{"compound": "CaF2-type cobalt disilicide", "method": "vdW-DF", "conventional cell volume [Å³]": 161.9, "number of formula units Z": 4, "volume per atom [Å³]": 13.49}
{"compound": "CeBeSc2N4", "space_group": "Cmcm", "method": "DFT-r2SCAN", "conventional cell volume (Z = 4) [Å³]": 360.6}
{"compound": "C54 titanium disilicide", "method": "DFT-HSE06", "unit cell volume [Å³]": 332.7, "number of formula units Z": 8, "volume per atom [Å³]": 13.86}
{"compound": "RbLiCuBr4", "space_group": "P-1", "method": "r2SCAN+U+rVV10", "cell volume (14 atoms) [Å³]": 405.4, "volume per atom [Å³]": 28.96}
{"compound": "VNiIrPt", "space_group": "Pmmm", "method": "DFT-PBEsol", "unit cell volume (Z = 1) [Å³]": 52.09}
{"compound": "GdBe3As3", "space_group": "R-3", "method": "DFT-r2SCAN", "unit-cell volume (hexagonal axes) [Å³]": 762.3, "number of formula units Z": 6}
{"compound": "MgVO3", "space_group": "Cmcm", "method": "DFT-HSE06", "conventional cell volume [Å³]": 276.6, "number of formula units Z": 4}
{"compound": "Ti5WGa4", "space_group": "P4/mmm", "method": "DFT-r2SCAN", "conventional cell volume (10 atoms) [Å³]": 157.1, "volume per atom [Å³]": 15.71}
{"compound": "Li2ZnSiSe4", "space_group": "Pc", "method": "DFT-r2SCAN", "unit cell volume [Å³]": 365.1, "number of atoms in the cell": 16}
{"compound": "EuBiW2O9", "space_group": "Pnma", "method": "DFT-r2SCAN", "unit cell volume [Å³]": 732.7, "number of formula units Z": 4}
{"compound": "rock-salt CaTe", "space_group": "Fm-3m", "method": "SCAN", "unit cell volume [Å³]": 259.4, "number of formula units Z": 4}
{"compound": "ordered Zn0.375Cd0.625Se0.5Te0.5", "space_group": "Cm", "method": "Stillinger-Weber (force field)", "cell volume [Å³]": 916.3, "number of atoms in the cell": 32, "volume per atom [Å³]": 28.64}